CaSiN2 in Pbca
functional: MPB, on r²SCAN with the gap of HSE06
shortest anomalous-dispersion wavelength λ_min of a waveguide: 607 nm